| compound | space group | theory | remark | result |
|---|---|---|---|---|
| monoclinic Zn2Si2As3P | #5 | r2SCAN with spin–orbit coupling | - | undoped conductivity over relaxation time (900 K) 0.0016 ×10¹⁸ per Ω m s |
| monoclinic ZrTiSe4 | #10 | HSE06 with spin–orbit coupling | - | undoped conductivity over relaxation time (best conducting, 300 K) 0.028 ×10¹⁸ per Ω m s; undoped conductivity over relaxation time (best conducting, 600 K) 0.81 ×10¹⁸ per Ω m s; undoped conductivity over relaxation time (best conducting, 900 K) 3.4 ×10¹⁸ per Ω m s; undoped conductivity over relaxation time (second, 300 K) 0.023 ×10¹⁸ per Ω m s; undoped conductivity over relaxation time (second, 600 K) 0.74 ×10¹⁸ per Ω m s; undoped conductivity over relaxation time (second, 900 K) 3.2 ×10¹⁸ per Ω m s |
| defect chalcopyrite mercury gallium telluride | - | HSE06 with spin–orbit coupling | - | undoped conductivity over relaxation time (600 K) 1.7e-05 ×10¹⁸ per Ω m s; undoped conductivity over relaxation time (900 K) 0.0022 ×10¹⁸ per Ω m s |
| orthorhombic Na2CuP | #63 | r2SCAN with spin–orbit coupling | The undoped crystal's own electrons and holes change the coefficient by 10 μV/K or more up to 10¹⁹ per cm³ at 900 K, and the second set's often at heavier doping and lower temperature too. Those values hang on the gap, and on giving electrons and holes the same relaxation time. r2SCAN usually makes a gap too narrow. HSE06 gives these bands a gap of 1.31 eV | undoped conductivity over relaxation time (a, 600 K) 0.00075 ×10¹⁸ per Ω m s; undoped conductivity over relaxation time (a, 900 K) 0.021 ×10¹⁸ per Ω m s; undoped conductivity over relaxation time (b, 600 K) 0.00086 ×10¹⁸ per Ω m s; undoped conductivity over relaxation time (b, 900 K) 0.027 ×10¹⁸ per Ω m s; undoped conductivity over relaxation time (c, 600 K) 0.0056 ×10¹⁸ per Ω m s; undoped conductivity over relaxation time (c, 900 K) 0.17 ×10¹⁸ per Ω m s |
| Hf2TiNi4Sb4 | I-42m | HSE06 with spin–orbit coupling | - | undoped conductivity over relaxation time (600 K) 0.0093 ×10¹⁸ per Ω m s; undoped conductivity over relaxation time (900 K) 0.18 ×10¹⁸ per Ω m s |
| tetragonal AgCuIn2Te4 | #121 | HSE06 with spin–orbit coupling | - | undoped conductivity over relaxation time (300 K) 3.7e-05 ×10¹⁸ per Ω m s; undoped conductivity over relaxation time (600 K) 0.017 ×10¹⁸ per Ω m s; undoped conductivity over relaxation time (900 K) 0.17 ×10¹⁸ per Ω m s |
| tetragonal Al2SbP | #115 | HSE06 with spin–orbit coupling | - | undoped conductivity over relaxation time (600 K) 0.00012 ×10¹⁸ per Ω m s; undoped conductivity over relaxation time (900 K) 0.0077 ×10¹⁸ per Ω m s |
| orthorhombic Rb2Au3Tl | #51 | HSE06 with spin–orbit coupling | - | undoped conductivity over relaxation time (300 K) 55 ×10¹⁸ per Ω m s; undoped conductivity over relaxation time (600 K) 56 ×10¹⁸ per Ω m s; undoped conductivity over relaxation time (900 K) 59 ×10¹⁸ per Ω m s |
| cubic rubidium hexachloroplumbate(IV) | #225 | r2SCAN with spin–orbit coupling | - | undoped conductivity over relaxation time (900 K) 0.0013 ×10¹⁸ per Ω m s |
| rhombohedral CuSbS3 | #148 | HSE06 with spin–orbit coupling | - | undoped conductivity over relaxation time (a, 600 K) 0.0023 ×10¹⁸ per Ω m s; undoped conductivity over relaxation time (a, 900 K) 0.071 ×10¹⁸ per Ω m s; undoped conductivity over relaxation time (c, 600 K) 0.00059 ×10¹⁸ per Ω m s; undoped conductivity over relaxation time (c, 900 K) 0.013 ×10¹⁸ per Ω m s |
| monoclinic HfZrTiPd4As4 | #6 | r2SCAN with spin–orbit coupling | The undoped crystal's own electrons and holes change the coefficient by 10 μV/K or more up to 10²⁰ per cm³ at 300 K, up to 10²¹ at 600 K and up to 10²¹ at 900 K, and the second set's often at heavier doping and lower temperature too. Those values hang on the overlap, and on giving electrons and holes the same relaxation time. r2SCAN can close a real gap. HSE06 gives these bands no gap | undoped conductivity over relaxation time (300 K) 13 ×10¹⁸ per Ω m s; undoped conductivity over relaxation time (600 K) 16 ×10¹⁸ per Ω m s; undoped conductivity over relaxation time (900 K) 20 ×10¹⁸ per Ω m s |
| tetragonal RbZn4P3 | #123 | r2SCAN with spin–orbit coupling | The undoped crystal's own electrons and holes change the coefficient by 10 μV/K or more up to 10¹⁹ per cm³ at 600 K and up to 10²⁰ at 900 K, and the second set's often at heavier doping and lower temperature too. Those values, of which some even have their sign reversed, hang on the gap, and on giving electrons and holes the same relaxation time. r2SCAN usually makes a gap too narrow. HSE06 gives these bands a gap of 0.96 eV | undoped conductivity over relaxation time (300 K) 0.00054 ×10¹⁸ per Ω m s; undoped conductivity over relaxation time (600 K) 0.13 ×10¹⁸ per Ω m s; undoped conductivity over relaxation time (900 K) 0.92 ×10¹⁸ per Ω m s |